Computed values

With DFT-HSE06, we obtain for Ti3VPd8 [C2/m] (remark: doubtful: it includes the strain energy of another functional's geometry) a mixing enthalpy with respect to Immm VPd<sub>2</sub> and Immm TiPd<sub>2</sub> of -32.74 meV per atom.